According to r2SCAN, LaAg8In3 (P3m1) has a resistivity times mean free path along worst axis of 27.8 ×10⁻¹⁶ Ω m².
According to r2SCAN, Sr3ZnSn3 intermetallic (C2/m, No. 12) has a resistivity times mean free path along worst axis of 164 ×10⁻¹⁶ Ω m².
At the r2SCAN+rVV10 level, La4SbPTe2 (P2/m) shows a resistivity times mean free path along worst axis of 29.2 ×10⁻¹⁶ Ω m².
According to r2SCAN, U2RuPt3Si4 (P-4m2) has a resistivity times mean free path along worst axis of 79.9 ×10⁻¹⁶ Ω m².
At the r2SCAN level, Ag4In3Sn2 intermetallic (C2/m, No. 12) shows a resistivity times mean free path along worst axis of 16.7 ×10⁻¹⁶ Ω m².
At the r2SCAN level, Ti3Ni2Pd3 intermetallic (Immm, No. 71) shows a resistivity times mean free path along worst axis of 21.9 ×10⁻¹⁶ Ω m².
At the r2SCAN level, Tm2Mo3Si4 (P21/c) shows a resistivity times mean free path along worst axis of 67.9 ×10⁻¹⁶ Ω m².
At the r2SCAN level, Hf4Ti2In3N3 (hafnium titanium indium nitride) (C2/c, No. 15) shows a resistivity times mean free path along worst axis of 21.5 ×10⁻¹⁶ Ω m².
At the r2SCAN level, Y2Au4Zn5 intermetallic (Fmmm, No. 69) shows a resistivity times mean free path along worst axis of 47.0 ×10⁻¹⁶ Ω m².
At the r2SCAN level, Sr2Rh3PdSb4 (strontium rhodium palladium antimonide) (P-4m2, No. 115) shows a resistivity times mean free path along worst axis of 39.2 ×10⁻¹⁶ Ω m².
At the r2SCAN level, CaLaMg2Sn2 (P-3m1) shows a resistivity times mean free path along worst axis of 102 ×10⁻¹⁶ Ω m².
According to r2SCAN, Mo2IrB2 (molybdenum iridium boride) (Pnnm, No. 58) has a resistivity times mean free path along worst axis of 18.9 ×10⁻¹⁶ Ω m².